First-principles data

formula & symmetry & functional & remark & result \\
\hline
RbKCrBr4 & P21 & r²SCAN+rVV10 & - & total spin moment 0.00 μB per formula unit \\
Al6 Cu7 Rh1 & R$\bar{3}$m, No. 166 & r2SCAN & - & magnetic moment per formula unit 0.00 μB \\
1T-ZrSe2 & P-3m1 & r²SCAN+rVV10 & - & total magnetic moment 0.00 μB/formula unit \\
Hg1 S3 Zn2 & Imm2, No. 44 & r²SCAN+rVV10 & - & magnetic moment 0.00 μB/formula unit \\
NaAg2TaTe4 & P-42m & r2SCAN & - & total magnetic moment 0.00 μB/formula unit \\
O8 Ra4 Sr1 U1 & P$\bar{1}$, No. 2 & r2SCAN & - & net moment 0.00 μB per formula unit \\
Ga3 Yb1 & I4/mmm, No. 139 & r2SCAN & - & net moment 0.00 μB per formula unit \\
C$_{16}$H$_{24}$I$_{4}$CuN$_{2}$ & C2, No. 5 & LDA & another spin order may be lower & magnetic moment 1.00 μB/formula unit \\